Calculated properties

When metacinnabar (HgS) is calculated with r2SCAN, the ρ is 7.43 g/cm³, the energy relative to competing phases is 32 meV atom⁻¹, the atomization energy per atom is 1.90 eV atom⁻¹ and the total DOS at the Fermi energy is 0.00 per eV per atom. Experimentally, it has a density of 7.712 g/cm³ (metacinnabar, X-ray) and a cohesive energy of 95 kcal/mol (four-coordinate structure). We ran r2SCAN on ScCuZn in Amm2, #38 and found that its ρ is 6.19 g/cm³, its atomization energy per atom is 3.46 eV atom⁻¹ and its total DOS at the Fermi energy is 0.61 per eV per atom. We ran r2SCAN+rVV10 on MnNi₆Ge in P4/mmm, #123 and found that its ρ is 9.05 g/cm³, its atomization energy per atom is 4.84 eV atom⁻¹ and its total DOS at the Fermi energy is 0.549 per eV per atom. When double perovskite La₂FeCrO₆ in R3̄, #148 is calculated with r2SCAN+U, the ρ is 6.68 g/cm³ and the energy relative to competing phases is 10 meV atom⁻¹. We ran r2SCAN on MnTaN₂ in Cmcm, #63 and found that its ρ is 10.68 g/cm³, its energy relative to competing phases is 73 meV atom⁻¹, its atomization energy per atom is 6.13 eV atom⁻¹ and its total DOS at the Fermi energy is 0.16 per eV per atom. We ran r2SCAN on NaNbN₂ in P2₁/c, #14 and found that its ρ is 4.85 g/cm³, its energy relative to competing phases is -150 meV atom⁻¹ and its atomization energy per atom is 5.27 eV atom⁻¹. When Nd₄CdS₅F₄ in P4/nmm, #129 is calculated with PBEsol, the ρ is 6.15 g/cm³. When KBa₂BrO₆ in Fm3̄m, #225 is calculated with r2SCAN, the ρ is 5.41 g/cm³, the energy relative to competing phases is 156 meV atom⁻¹ and the atomization energy per atom is 3.83 eV atom⁻¹. We ran r2SCAN+U+rVV10 on Al₃CrO₄(OH)₄ in R3m, #160 and found that its ρ is 3.44 g/cm³ and its energy relative to competing phases is 30 meV atom⁻¹. When P2OSF4 in P21/m is calculated with r2SCAN+D4, the ρ is 2.16 g/cm³ and the energy relative to competing phases is 52 meV atom⁻¹. When KBH₄ in F4̄3m, #216 is calculated with r2SCAN+rVV10, the ρ is 1.10 g/cm³, the energy relative to competing phases is 28 meV atom⁻¹ and the atomization energy per atom is 3.19 eV atom⁻¹. Experimentally, it has a density of 1.178 g/cm³ (cubic). When SnP₂N₄ in Cm, #8 is calculated with r2SCAN+rVV10, the ρ is 4.51 g/cm³ and the atomization energy per atom is 4.62 eV atom⁻¹.